According to HISS+SOC, Ti2GaN [P63/mmc] (+0.8% uniaxial strain along [1-100]) has a density of states N(E) averaged over approximately E_F ± 0.2 eV of 0.321 states/eV per atom.
At the HSE06 level, hexagonal Ni3Sn (biaxially strained by +1.6% in the (0001) plane) shows a density of states N(E) averaged over approximately E_F ± 0.2 eV of 0.342 states/eV per atom, an E(ε) − E(0) of 6.584 meV atom⁻¹ and an average of the two in-plane principal stresses (tension taken as positive) of 5.040 GPa.
According to LDA (VWN), B2 CuTi [Pm-3m] has a density of states N(E) averaged over approximately E_F ± 0.2 eV of 1.298 states/eV per atom, an avg. Fermi velocity v_F of 2.411 10⁵ m/s, a spin polarisation near the Fermi level of 5.81 % and a highest spin moment of any atom of 0.475 Bohr magnetons.
According to r2SCAN, Nb2CuCS2 [P3m1] (P = 5 GPa) has a density of states N(E) averaged over approximately E_F ± 0.2 eV of 0.246 states/eV per atom.
According to optB88-vdW, CrFeH [Pmma] (biaxially strained by +1.5% in the (100) plane) has a density of states N(E) averaged over approximately E_F ± 0.2 eV of 0.833 states/eV per atom, an E(ε) − E(0) of 6.043 meV atom⁻¹ and an average of the two in-plane principal stresses (tension taken as positive) of 7.758 GPa.
At the AM05 level, PdV2AsTe [P21/m] shows a density of states N(E) averaged over approximately E_F ± 0.2 eV of 0.768 states/eV per atom.
At the rMS-RPBEl level, HfNb2Mo [P4/mmm] shows a density of states N(E) averaged over approximately E_F ± 0.2 eV of 1.204 states/eV per atom and an avg. Fermi velocity v_F of 4.236 10⁵ m/s.
At the WC level, a (110) surface slab of ScAuAg (thickness ≈ 7 Å, Cd substituted for the outermost Ag) shows a density of states N(E) averaged over approximately E_F ± 0.2 eV of 0.517 states/eV per atom.
At the vdW-DF2 level, ZnZr2N [R3m] shows a density of states N(E) averaged over approximately E_F ± 0.2 eV of 0.626 states/eV per atom and an avg. Fermi velocity v_F of 3.038 10⁵ m/s.
At the HSE06 level, CrZrCN [R3m] (remark: not the ground state) shows a density of states N(E) averaged over approximately E_F ± 0.2 eV of 0.132 states/eV per atom, a spin polarisation near the Fermi level of 43.24 % and a highest spin moment of any atom of 2.561 Bohr magnetons.
At the PBEsol level, the (001) surface of Ir2Ni [Pnma] (3.9 Å film) shows a density of states N(E) averaged over approximately E_F ± 0.2 eV of 1.309 states/eV per atom, a spin polarisation near the Fermi level of 0.36 % and a highest spin moment of any atom of 0.693 Bohr magnetons.
According to PBEsol, HfTaZr [P4/nmm] has a density of states N(E) averaged over approximately E_F ± 0.2 eV of 1.613 states/eV per atom and a total energy with respect to the P3m1 structure of 15.71 meV atom⁻¹.
According to MS0, the (10-10) facet of YGa3Al2 [P-3m1] (11.7 Å thick film) has a density of states N(E) averaged over approximately E_F ± 0.2 eV of 0.388 states/eV per atom.
According to r2SCAN+SOC, Mg2ScPd [F-43m] has a density of states N(E) averaged over approximately E_F ± 0.2 eV of 0.772 states/eV per atom and an avg. Fermi velocity v_F of 3.823 10⁵ m/s.
According to r2SCAN, IrNi5Cu4 [P4/mmm] has a density of states N(E) averaged over approximately E_F ± 0.2 eV of 1.180 states/eV per atom.
According to AM05, TiNbGaAl [Pmmm] (biaxially strained by +2% in the (100) plane) has a density of states N(E) averaged over approximately E_F ± 0.2 eV of 0.547 states/eV per atom and an avg. Fermi velocity v_F of 4.934 10⁵ m/s.